Calculated properties

- amorphous Ge0.06As0.31Te0.56S0.07: DFT-r2SCAN (remark: a learned potential made the glass) εs 24.9
- La2Ir2Pt2P3 (I-4m2), neutral La vacancy, 36-atom cell, from the pure elements: DFT-r2SCAN E_f 4.54 eV
- Ti2O(PO4)2 (P-1), Ga substitutional on Ti (GaTi), 2i position, fractional coordinates 0.14, 0.38, 0.31: r²SCAN with HSE06 band edges (remark: further charges may be stable) PL FWHM (300 K, electron capture, initial charge 0) 0.85 eV
- (001)-oriented Zr3GaO surface (Cmcm): r²SCAN+rVV10 surface energy σ 2.25 J m-2
- Rb3Sc(OH)6 (R-3c), mobile holes (h⁺): HSE06 + spin-orbit coupling (remark: The holes are so heavy that they may hop rather than move in bands, which the calculation assumes) Seebeck coefficient at 600 K and a carrier concentration of 1e+18 cm⁻³ 843 uV/K, Seebeck coefficient at 600 K and a carrier concentration of 1e+19 cm⁻³ 644 uV/K, Seebeck coefficient at 600 K and a carrier concentration of 1e+20 cm⁻³ 446 uV/K, Seebeck coefficient at 600 K and a carrier concentration of 1e+21 cm⁻³ 248 uV/K
- In2O3 (Pnma), holes: HSE06 + spin-orbit coupling peak τ-scaled power factor σS²/τ at room temperature 14 ×10¹⁰ W/(m K² s)
- InGaAsSb (P4mm), +1.5% (001) biaxial strain: SevenNet-0 (machine-learned potential) volume 27.1 A^3/atom
- pseudobrookite MgTi2O5, Ni substitutional on Mg (NiMg), Δμ at the growth limit of lowest defect ΔHf: r²SCAN with HSE06 band edges formation energy at the VBM for charge state +3 -2.82 eV, formation energy at the VBM for charge state +2 -2.38 eV, formation energy at the VBM for charge state +1 -1.37 eV, formation energy at the VBM for charge state -2 9.34 eV
- HfV4Mn5 (P4/mmm): DFT-r2SCAN calculated band gap 0.00 eV
- BaW2TeO9 (P21): DFT-r2SCAN single-crystal elastic constant C11 87.5 GPa, single-crystal elastic constant C12 41.0 GPa, single-crystal elastic constant C13 31.7 GPa, single-crystal elastic constant C22 142 GPa, single-crystal elastic constant C23 50.3 GPa, single-crystal elastic constant C33 118 GPa
- Mg3Y3PtPd2 (P31m): DFT (LDA) DOS within ~0.4 eV of EF 0.736 states/eV per atom
- BaRhAsO6 (P312), at 300 K: DFT-r2SCAN third-order anharmonic force in classically sampled thermal configurations as a percent of the harmonic force 14, percent of heat-carrying phonon scattering due to four-phonon processes 6, Wigner coherence term as a percentage of total κL 4